cesium potassium gallium antimonide (CsK₂GaSb₂) (Ibam)
functional: r2SCAN+rVV10
closest Ga–Sb contact distance: 2.75 angstrom
closest K–Sb contact distance: 3.41 angstrom
shortest Cs–Cs bond length: 3.67 angstrom

NaLiCoBr4 (I-4)
functional: r2SCAN+U+rVV10
closest Co–Br contact distance: 2.43 angstrom
closest Li–Br contact distance: 2.51 angstrom
closest Na–Br contact distance: 2.84 angstrom

Fe5Co3 (P4/mmm)
functional: r²SCAN
closest Fe–Co contact distance: 2.45 angstrom

silver nickel iron fluoride (Ag₂NiFeF₇) (Imma)
functional: r2SCAN+U
closest Fe–F contact distance: 1.92 angstrom
closest Ni–F contact distance: 1.99 angstrom
closest Ag–F contact distance: 2.28 angstrom

VS2 (C2/m)
functional: r2SCAN+rVV10
closest V–S contact distance: 2.34 angstrom

BaSn₂ intermetallic (I4₁/amd)
functional: r²SCAN
shortest Sn–Sn bond length: 2.80 angstrom
closest Ba–Sn contact distance: 3.75 angstrom

TiNbFeCo (F-43m)
functional: r²SCAN
closest Nb–Fe contact distance: 2.63 angstrom
closest Ti–Co contact distance: 2.63 angstrom
closest Ti–Fe contact distance: 2.63 angstrom

copper palladium tin sulfide (CuPdSnS₄) (Imma)
functional: r²SCAN
closest Cu–S contact distance: 2.27 angstrom
closest Pd–S contact distance: 2.42 angstrom
closest Sn–S contact distance: 2.53 angstrom

NiGeS (Pca2₁)
functional: r²SCAN
closest Ni–S contact distance: 2.29 angstrom
closest Ge–S contact distance: 2.32 angstrom

NaGeNbO₅ (P2₁/c)
functional: r²SCAN
closest Ge–O contact distance: 1.75 angstrom
closest Nb–O contact distance: 1.81 angstrom
closest Na–O contact distance: 2.33 angstrom

Ti₄AsN₂ (Cmcm)
functional: r²SCAN
closest Ti–N contact distance: 2.05 angstrom
closest Ti–As contact distance: 2.52 angstrom

barium bismuth fluoride (BaBiF₆) (R3̄m)
functional: r²SCAN
closest Bi–F contact distance: 2.13 angstrom
closest Ba–F contact distance: 2.80 angstrom

barium tin telluride (BaSn₅Te₆) (C2/m)
functional: r2SCAN+rVV10
closest Sn–Te contact distance: 3.10 angstrom
closest Ba–Te contact distance: 3.37 angstrom

Sn2As2Te5 (P-3m1)
functional: r2SCAN+rVV10
closest As–Te contact distance: 2.86 angstrom
closest Sn–Te contact distance: 3.10 angstrom

Ni5Ir (Cmmm)
functional: r²SCAN
shortest Ni–Ni bond length: 2.46 angstrom
closest Ni–Ir contact distance: 2.52 angstrom

Pt₅Ag₂Zn intermetallic (I4/mmm)
functional: r²SCAN
shortest Pt–Pt bond length: 2.71 angstrom
closest Pt–Zn contact distance: 2.71 angstrom
shortest Ag–Ag bond length: 2.80 angstrom

lutetium bismuth ruthenium oxide (LuBiRu₂O₇) (Imma)
functional: r²SCAN
closest Ru–O contact distance: 1.98 angstrom
closest Lu–O contact distance: 2.15 angstrom
closest Bi–O contact distance: 2.27 angstrom

alpha-NaNH2 (Fddd)
functional: r²SCAN
closest N–H contact distance: 1.02 angstrom
closest Na–N contact distance: 2.41 angstrom

Fe₂CoNi₃ intermetallic (Cmmm)
functional: r²SCAN
closest Fe–Co contact distance: 2.45 angstrom
closest Fe–Ni contact distance: 2.47 angstrom
shortest Ni–Ni bond length: 2.48 angstrom

Cu₄In intermetallic (I4/m)
functional: r²SCAN
shortest Cu–Cu bond length: 2.54 angstrom
closest Cu–In contact distance: 2.68 angstrom

francium sodium vanadium fluoride (Fr₂NaVF₆) (C2/m)
functional: r2SCAN+U
closest V–F contact distance: 1.94 angstrom
closest Na–F contact distance: 2.30 angstrom
closest Fr–F contact distance: 3.17 angstrom

Ba₂PtCuAl₄ intermetallic (Amm2)
functional: r²SCAN
closest Cu–Al contact distance: 2.50 angstrom
closest Pt–Al contact distance: 2.55 angstrom
closest Ba–Pt contact distance: 3.31 angstrom
closest Ba–Cu contact distance: 3.34 angstrom

La3Ir3Si (C2/m)
functional: r²SCAN
closest Ir–Si contact distance: 2.34 angstrom
shortest Ir–Ir bond length: 2.88 angstrom
closest La–Ir contact distance: 2.92 angstrom

rubidium magnesium protactinium selenide (Rb₂MgPa₂Se₆) (C2/m)
functional: r2SCAN+rVV10
closest Mg–Se contact distance: 2.80 angstrom
closest Pa–Se contact distance: 2.87 angstrom
closest Rb–Se contact distance: 3.43 angstrom